Calculated properties

Crystal, Symmetry, Functional, Result
Ag2RhBa5, "C2/c, #15", DFT (r2SCAN), ρλ product along the least favorable axis 65.2 ×10⁻¹⁶ Ω m²
Fe4Mn2Ge2C, "Fmmm, #69", DFT (r2SCAN), ρλ product along the least favorable axis 26.8 ×10⁻¹⁶ Ω m²
La2NiPaS5, Cmc21, DFT (r2SCAN), ρλ product along the least favorable axis 607 ×10⁻¹⁶ Ω m²
MnWTa2, "Pmma, #51", DFT (r2SCAN), ρλ product along the least favorable axis 13.3 ×10⁻¹⁶ Ω m²
Sn3InBa, "Cmcm, #63", DFT (r2SCAN), ρλ product along the least favorable axis 145 ×10⁻¹⁶ Ω m²
In2Zn4Zr3, "C2/m, #12", DFT (r2SCAN), ρλ product along the least favorable axis 28.8 ×10⁻¹⁶ Ω m²
β-WB, "Cmcm, #63", DFT (r2SCAN), ρλ product along the least favorable axis 9.24 ×10⁻¹⁶ Ω m²
Al2CuPt2CoTi2, "P-4m2, #115", DFT (r2SCAN), ρλ product along the least favorable axis 49.6 ×10⁻¹⁶ Ω m²
Sn8Fe7, "P2/m, #10", DFT (r2SCAN), ρλ product along the least favorable axis 36.2 ×10⁻¹⁶ Ω m²; transport spin polarization 65 %
IrNiMg4, "P4/mmm, #123", DFT (r2SCAN), ρλ product along the least favorable axis 17.0 ×10⁻¹⁶ Ω m²
HfScN2, "P63/mmc, #194", DFT (r2SCAN), ρλ product along the least favorable axis 17.4 ×10⁻¹⁶ Ω m²
Y3Ga4Ge2, P-62m, DFT (r2SCAN), ρλ product along the least favorable axis 38.7 ×10⁻¹⁶ Ω m²
CuCoSb, "P4/nmm, #129", DFT (r2SCAN), ρλ product along the least favorable axis 24.8 ×10⁻¹⁶ Ω m²; transport spin polarization 80 %
Ti3SiC2, P63/mmc, DFT (r2SCAN), ρλ product along the least favorable axis 15.5 ×10⁻¹⁶ Ω m²
MnTl3O6, "R-3, #148", DFT (r2SCAN), ρλ product along the least favorable axis 62.8 ×10⁻¹⁶ Ω m²; transport spin polarization 10 %
GaAu11Ba, "C2/m, #12", DFT (r2SCAN), ρλ product along the least favorable axis 24.0 ×10⁻¹⁶ Ω m²
Sn5Ag, "Cmmm, #65", DFT (r2SCAN), ρλ product along the least favorable axis 17.2 ×10⁻¹⁶ Ω m²
Al3AgY3Si2, "P-62m, #189", DFT (r2SCAN), ρλ product along the least favorable axis 33.8 ×10⁻¹⁶ Ω m²
AlZn2Rh3, "Cmmm, #65", DFT (r2SCAN), ρλ product along the least favorable axis 10.8 ×10⁻¹⁶ Ω m²
Ni5Ba2Ge4, "C2/m, #12", DFT (r2SCAN), ρλ product along the least favorable axis 44.9 ×10⁻¹⁶ Ω m²
Ru2NiHfB, "P4/mmm, #123", DFT (r2SCAN), ρλ product along the least favorable axis 61.0 ×10⁻¹⁶ Ω m²; transport spin polarization -55 %
Y2Pd3, Cmce, DFT (r2SCAN), ρλ product along the least favorable axis 25.4 ×10⁻¹⁶ Ω m²
CuRh4Ca2As3, "P-4m2, #115", DFT (r2SCAN), ρλ product along the least favorable axis 19.6 ×10⁻¹⁶ Ω m²
orthorhombic Cr2B, -, DFT (r2SCAN), ρλ product along the least favorable axis 39.1 ×10⁻¹⁶ Ω m²
AlInAu3Ca, "C2/c, #15", DFT (r2SCAN), ρλ product along the least favorable axis 32.8 ×10⁻¹⁶ Ω m²
As2Te5, "C2/m, #12", r²SCAN+rVV10, ρλ product along the least favorable axis 995 ×10⁻¹⁶ Ω m²
Ni9Zr2Hf, "P4/mmm, #123", DFT (r2SCAN), ρλ product along the least favorable axis 60.0 ×10⁻¹⁶ Ω m²
Ce4CO3, "R-3m, #166", DFT (r2SCAN), ρλ product along the least favorable axis 24.3 ×10⁻¹⁶ Ω m²
ordered In3.5Ga0.5Bi, "C2/c, #15", r²SCAN+rVV10, ρλ product along the least favorable axis 23.2 ×10⁻¹⁶ Ω m²
In4ZrMg3, "I4/mmm, #139", DFT (r2SCAN), ρλ product along the least favorable axis 18.3 ×10⁻¹⁶ Ω m²
Pt2Y3Ca, "Pmc21, #26", DFT (r2SCAN), ρλ product along the least favorable axis 44.7 ×10⁻¹⁶ Ω m²
SnGa3Pd4Ca2, "P-4m2, #115", DFT (r2SCAN), ρλ product along the least favorable axis 24.1 ×10⁻¹⁶ Ω m²